1. TlCs2SbI6 (space group R-3): r2SCAN net magnetic moment 0.00 μB/formula unit
2. MnHfBa2O6 (space group Fm-3m): PBEsol+U (remark: not the ground state) net magnetic moment 3.02 μB/formula unit
3. MnVH4 (space group I41/amd): r2SCAN net magnetic moment 0.00 μB/formula unit
4. Co2BiTiO6 (space group R3): r2SCAN net magnetic moment 0.45 μB/formula unit
5. Fe9Hf2Sc (space group R-3m): r2SCAN net magnetic moment 18.23 μB/formula unit
6. NiY6Si2 (space group P-62m): r2SCAN net magnetic moment 2.78 μB/formula unit
7. AgCo2Ni (space group P4/mmm): LDA (VWN) (remark: another spin order may be lower) net magnetic moment 4.00 μB/formula unit
8. TiPt3SSe7 (space group P3m1): LDA net magnetic moment 0.00 μB/formula unit